DFT results

* Y2TcOs3 (#194): r2SCAN meta-GGA unit-cell volume 215.8 Å³, number of atoms in the cell 12
* Zr4Pd5In (#123): HSE06 hybrid DFT cell volume (Z = 1) 185.3 Å³, volume per atom 18.53 Å³
* KSbTeO6 (P-6c2): r²SCAN+rVV10 unit cell volume 279.4 Å³, number of formula units Z 2
* NaNbS3 (#38): r2SCAN meta-GGA volume of the conventional unit cell 237.3 Å³, number of atoms in the cell 10, volume per atom 23.73 Å³